{"formula": "AsTe", "sg": "Fm-3m, #225", "xc": "PET-OMat-S (machine-learned potential)", "cell volume [Å³]": 208.2, "number of formula units Z": 4}
{"formula": "Sn2NaP2", "sg": "R-3m, #166", "xc": "vdW-DF3-opt2", "unit cell volume (hexagonal axes, Z = 3) [Å³]": 359.7}
{"formula": "Cs2PbSn", "sg": "C2/c", "xc": "r2SCAN+rVV10", "unit cell volume [Å³]": 1507, "number of atoms in the cell": 32, "volume per atom [Å³]": 47.08}
{"formula": "Ga5As4Sb", "sg": "Imm2, #44", "xc": "GFN1-xTB (tight binding)", "unit cell volume [Å³]": 500.1, "number of formula units Z": 2, "volume per atom [Å³]": 25.01}
{"formula": "Sr4PbTe5", "sg": "I4/m", "xc": "r2SCAN+rVV10", "unit-cell volume [Å³]": 731.2, "number of atoms in the cell": 20, "volume per atom [Å³]": 36.56}
{"formula": "GaRhReV", "sg": "F-43m, #216", "xc": "DFT-r2SCAN", "conventional cell volume [Å³]": 219.5, "number of formula units Z": 4}
{"formula": "PbSn2Si", "sg": "P3m1, #156", "xc": "DFT-PBEsol", "unit cell volume [Å³]": 256.8, "number of atoms in the cell": 8, "volume per atom [Å³]": 32.10}
{"formula": "WPtCl6", "sg": "Pmmm, #47", "xc": "r2SCAN+rVV10", "unit cell volume [Å³]": 215.3, "number of formula units Z": 1}
{"formula": "YIr2Al3", "sg": "P6/mmm", "xc": "DFT (LDA)", "unit cell volume (Z = 1) [Å³]": 98.88, "volume per atom [Å³]": 16.48}
{"formula": "VReS3Te", "sg": "Pmn2_1, #31", "xc": "PBE+D3(BJ)", "conventional cell volume [Å³]": 218.5, "number of atoms in the cell": 12}
{"formula": "tetragonal titanium(II) hydride", "xc": "DFT (LDA)", "cell volume [Å³]": 40.86, "number of atoms in the cell": 6}
{"formula": "cubic perovskite BaMoO3", "sg": "Pm-3m", "xc": "DFT-r2SCAN", "volume of the conventional unit cell [Å³]": 66.65, "number of formula units Z": 1}
{"formula": "Sn2AgAu2", "sg": "P-3m1, #164", "xc": "optB88-vdW", "unit-cell volume [Å³]": 119.7, "number of atoms in the cell": 5}
{"formula": "BiGaPd4Y4", "sg": "P4/m, #83", "xc": "DFT-PBE", "cell volume [Å³]": 222.6, "number of atoms in the cell": 10}
{"formula": "AlCdRhIr", "sg": "F-43m, #216", "xc": "rSCAN", "unit-cell volume [Å³]": 239.1, "number of formula units Z": 4}
{"formula": "W3TiRh2", "sg": "Fmm2", "xc": "DFT-HSE06", "unit cell volume (24 atoms) [Å³]": 373.0}